crystal, symmetry, functional, result
LaEu3V4O16, #21, r²SCAN, hole effective mass along the a axis 15 m0; hole effective mass along the b axis 19 m0; c-axis hole effective mass 38 m0
LiLa4CoO8, #65, r2SCAN+U, hole effective mass along the b axis 3.7 m0; hole effective mass along the a axis 6.4 m0; c-axis hole effective mass 14 m0
Na4CaP2, #166, r²SCAN, in-plane (ab) hole effective mass 2.3 m0; c-axis hole effective mass 0.36 m0
BaGeTe3, #12, r2SCAN+rVV10, hole mass along an axis tilted 11° from [10−1] 0.24 m0; hole effective mass along the b axis 0.84 m0; hole mass along an axis tilted 33° from [101] 2.6 m0
CaLa3VO8, #63, r²SCAN, hole effective mass along the a axis 0.99 m0; c-axis hole effective mass 5.7 m0
C16H13BrO, #2, r2SCAN+rVV10, hole mass along an axis tilted 6° from [110] 30 m0; hole mass along an axis tilted 10° from [1−10] 37 m0
Li2NpCl6, #136, r²SCAN, in-plane (ab) hole effective mass 23 m0; c-axis hole effective mass 7.0 m0
SrLaAlS4, #11, r²SCAN, hole effective mass along the b axis 0.30 m0; hole mass 8° off the bc-plane normal 2.8 m0; effective mass of holes at 8° to the c-axis 9.3 m0